crystal & symmetry & functional & remark & magnetic moment per formula unit [μB] \\
\hline
Cr$_{2}$O$_{6}$OsRb & P6$_{3}$22, no. 182 & r2SCAN+U & the magnetic order is undecided & 0.00 \\